Q: What does r2SCAN+rVV10 give for the trigonal Si3N4(10-10)/cubic Rh(110) interface (remark: an idealized interface; this method failed its lab check)?
A: The relaxed-ion inverse interface capacitance is -1.8 m²/F and the interface contribution to EOT (relaxed ions) is -0.6 Å.